compound; space group; system; functional; remark; result
HfMnCu4; F-43m; -; DFT (r2SCAN); -; "plasma frequency 4.41 eV; rms Fermi velocity 3.96 ×10⁵ m/s; resistivity times mean free path 10.6 ×10⁻¹⁶ Ω m²; spin polarisation of current 5 %"
Sc3Ag4(110) surface; I4/mmm; top layer Sc3Ag4, then Sc3Ag4; DFT (r2SCAN); -; surface energy 1.21 J/m²
Ag3TiF7; R3m; -; DFT (r2SCAN); -; "mean phonon frequency (Ag) 91 cm-1; mean phonon frequency (Ti) 350 cm-1; mean phonon frequency (F) 282 cm-1"
glassy 27.3Ga2O3–24.2In2O3–48.5ZnO (mol%); -; -; r²SCAN+rVV10; "a learned potential made the glass; this method failed its lab check; its conductivities tend to be low"; "Allen-Feldman thermal conductivity at 300 K 0.770 W/(m K); thermal diffusivity at 300 K 0.304 mm²/s"
Mg6Ga2N; Fm-3m; -; DFT (PBEsol); -; formation energy -0.29 eV per atom
Ta2O3(SeO4)2; R-3m; -; r²SCAN+rVV10; -; "theoretical least direct gap slope with log volume -0.45 eV; hydrostatic bulk modulus 51.1 GPa"
Li3Ba2TaN4; C2/c; -; DFT (r2SCAN); -; "electrons per atom (filled shells, Ba 5p) 5.9; band centre from the valence band top (filled shells, Ba 5p) -12.07 eV; electrons per atom (filled shells, Ta 5d) 3.2; band centre from the valence band top (filled shells, Ta 5d) -2.34 eV; electrons per atom (filled shells, N 2p) 4.5; band centre from the valence band top (filled shells, N 2p) -1.42 eV"
TaIrSi; Pnma; -; DFT (r2SCAN); -; "plasma frequency 1.93 eV; rms Fermi velocity 3.45 ×10⁵ m/s; resistivity times mean free path 47.5 ×10⁻¹⁶ Ω m²; lowest plasma frequency 1.63 eV; highest plasma frequency 2.24 eV; resistivity times mean free path along best axis 35.4 ×10⁻¹⁶ Ω m²"
Cs3NbBr7; Cm; -; r²SCAN+rVV10; -; "electron mass (along b) 4.3 m_e; electron mass (along a) 4.7 m_e"
SiTe2; P21/c; -; r²SCAN+rVV10; -; "electron density of states mass 0.73 m_e; effective density of conduction states at 300 K 1.6e+19 per cm³; distance to the next conduction band 0.02 eV; hole mass 0.58 m_e; hole density of states mass 0.60 m_e; effective density of valence states at 300 K 1.2e+19 per cm³"
BiO(NO3); Pcca; -; r²SCAN+rVV10 and r²SCAN; -; "electron Frohlich coupling 4.67; electron polaron binding 230 meV; hole Frohlich coupling 7.07; mean longitudinal polar phonon 46 meV"
Mg4RhAg; P4/mmm; -; DFT (r2SCAN); -; "elastic constant (C11) 120 GPa; elastic constant (C12) 56.2 GPa; elastic constant (C13) 49.9 GPa; elastic constant (C33) 73.4 GPa; elastic constant (C44) 63.7 GPa; elastic constant (C66) 57.7 GPa"